{"compound": "CsPbI2Br", "space_group": "Pmmm", "method": "PET-MAD-S 1.6 (machine-learned potential)", "volume of the unit cell [Å³]": 228.1, "number of atoms in the cell": 5}
{"compound": "AlRe4Ta3", "space_group": "I4/mmm, tetragonal", "method": "r2SCAN", "unit cell volume (16 atoms) [Å³]": 252.0}
{"compound": "CoNiSi2", "space_group": "P21, monoclinic", "method": "PBEsol", "conventional cell volume [Å³]": 86.29, "number of atoms in the cell": 8, "volume per atom [Å³]": 10.79}
{"compound": "LaCo2PN", "space_group": "Cmcm", "method": "r2SCAN", "volume of the conventional unit cell [Å³]": 275.0, "number of formula units Z": 4}
{"compound": "wurtzite zinc telluride", "space_group": "P63mc, hexagonal", "method": "BLYP", "volume of the conventional unit cell (Z = 2) [Å³]": 123.3}
{"compound": "BaS3Sr2", "space_group": "P-3m1, trigonal", "method": "PET-OMat-S (machine-learned potential)", "cell volume V (Z = 1) [Å³]": 178.4, "volume per atom [Å³]": 29.73}
{"compound": "Al5AsInSb5", "space_group": "P3m1, trigonal", "method": "revPBE0", "unit-cell volume [Å³]": 353.1, "number of atoms in the cell": 12, "volume per atom [Å³]": 29.43}
{"compound": "BrLuO2Se2Y2", "space_group": "I4mm, tetragonal", "method": "r2SCAN", "cell volume (Z = 2) [Å³]": 338.9}